Calculated properties

Within r2SCAN, tetragonal BiGa$_{2}$La$_{5}$ (I4/mcm) is found to have a volume of the conventional unit cell of 1019 Å³, a number of formula units Z of 4 and a volume per atom of 31.85 Å³.

orthorhombic AgCo$_{3}$ (Pmmn) was studied in HSE06, where its volume of the conventional unit cell equals 110.4 Å³ and its number of atoms in the cell equals 8.

trigonal Cu$_{2}$SSe (P3m1) was studied in WC, where its volume of the conventional unit cell equals 149.5 Å³ and its number of formula units Z equals 2.

TiCoNi2Si8 (Cmmm) was studied in PBEsol, where its volume of the conventional unit cell equals 330.2 Å³ and its number of formula units Z equals 2.

Within PET-OMat-S (machine-learned potential), trigonal Mg$_{8}$S$_{7}$Se (P3m1) is found to have a volume of the conventional unit cell (16 atoms) of 376.8 Å³.

Within MACE-MPA-0 (machine-learned potential), L21 SnRu$_{2}$Zr is found to have a volume of the conventional unit cell of 268.5 Å³ and a number of formula units Z of 4.

monoclinic Lu$_{3}$AcO$_{6}$ (Cm) was studied in PBEsol, where its volume of the conventional unit cell equals 279.0 Å³, its number of atoms in the cell equals 20 and its volume per atom equals 13.95 Å³.

tetragonal In$_{5}$RhZr (P4/mmm) was studied in r2SCAN, where its volume of the conventional unit cell equals 151.5 Å³ and its number of formula units Z equals 1.

Within r2SCAN, trigonal BiKSi$_{2}$O$_{4}$ (P-3m1) is found to have a volume of the conventional unit cell of 319.8 Å³, a number of formula units Z of 2 and a volume per atom of 19.99 Å³.

Hg6S2SeTe3 (Cm) was studied in Stillinger-Weber (force field), where its volume of the conventional unit cell (24 atoms) equals 711.3 Å³.

Within PBE+D3(BJ), trigonal GaLaTe$_{3}$ (P3m1) is found to have a volume of the conventional unit cell (5 atoms) of 172.4 Å³.

Zr4Cr3C2N5 (R3m) was studied in PBEsol, where its volume of the conventional unit cell (hexagonal axes, Z = 3) equals 440.2 Å³ and its volume per atom equals 10.48 Å³.

orthorhombic AuCo$_{2}$Fe$_{2}$Ti (Imm2) was studied in MACE-MPA-0 (machine-learned potential), where its volume of the conventional unit cell (Z = 2) equals 156.7 Å³.

monoclinic BaAsBS$_{4}$ (C2/m) was studied in HSE06, where its volume of the conventional unit cell equals 728.0 Å³ and its number of formula units Z equals 4.

trigonal Cr$_{2}$Ni$_{5}$O$_{8}$ (P-3) was studied in r2SCAN, where its volume of the conventional unit cell (45 atoms) equals 418.5 Å³.

tetragonal ZnCN$_{2}$ (I-42d) was studied in HSE06, where its volume of the conventional unit cell (Z = 8) equals 431.5 Å³.